1. monoclinic HfZrTi2S8 [P2/m, #10]: r2SCAN+D3(BJ) unit cell volume 249.2 Å³, number of atoms in the cell 12, volume per atom 20.77 Å³
2. costibite cobalt sulfoantimonide [Pmn21, #31]: PET-OMat-S (machine-learned potential) unit cell volume (6 atoms) 103.2 Å³
3. Zr2Ti2NbN5 [Immm]: vdW-DF-cx volume of the unit cell (20 atoms) 215.2 Å³
4. layered perovskite KLaTiO4: GGA-PBEsol unit cell volume 195.3 Å³, number of formula units Z 2
5. KEuHfNbO6 [F-43m]: PET-OMat-S (machine-learned potential) unit cell volume (Z = 4) 549.6 Å³
6. Ti2TaNb5 [P42/mmc]: GGA-PBEsol volume of the unit cell 274.9 Å³, number of formula units Z 2
7. NaAl2SbTe2 [I-4m2]: HSEsol unit cell volume 385.0 Å³, number of formula units Z 2, volume per atom 32.08 Å³
8. Hg3Zn2Se5 [Imm2]: r2SCAN+D4 unit-cell volume 525.3 Å³, number of formula units Z 2
9. SnSi5C6 [P3m1]: GFN1-xTB (tight binding) unit cell volume (Z = 1) 139.0 Å³
10. hexagonal WSn [P6/mmm, #191]: GGA-PBEsol cell volume (6 atoms) 125.7 Å³
11. trigonal PtAu2 [P-3m1, #164]: HISS unit cell volume (3 atoms) 49.63 Å³
12. rhombohedral Sr2Ni2Ge [R-3m, #166]: r2SCAN+rVV10 volume of the unit cell (hexagonal axes) 392.4 Å³, number of atoms in the cell 15
13. Hf6O [P-31m]: r²SCAN unit cell volume (Z = 1) 135.2 Å³
14. tetragonal TaGeAs [P4/nmm, #129]: r²SCAN volume of the unit cell (Z = 2) 101.6 Å³, volume per atom 16.93 Å³
15. hexagonal PrAgSn [P63mc, #186]: r²SCAN unit cell volume (6 atoms) 155.0 Å³, volume per atom 25.84 Å³
16. trigonal Ni9In2Sb [P-3m1, #164]: r²SCAN conventional cell volume 150.9 Å³, number of atoms in the cell 12, volume per atom 12.58 Å³